compound  symmetry  theory  remark  result
Al2 Au2 Co1 Mn1 Ti2  #115  PET-OMat-S (machine-learned potential)  without LO-TO splitting  highest-frequency Γ mode without LO–TO splitting 330 cm⁻¹
Al1 Cu5 Sc6  #65  r²SCAN  -  Sc 3d orbital occupancy per atom 1.9; centre of gravity of the occupied Sc 3d states with respect to the Fermi energy -1.88 eV; Cu 3d orbital occupancy per atom 9.7; centre of gravity of the occupied Cu 3d states with respect to the Fermi energy -3.34 eV; Al 3p orbital occupancy per atom 2.9; centre of gravity of the occupied Al 3p states with respect to the Fermi energy -2.26 eV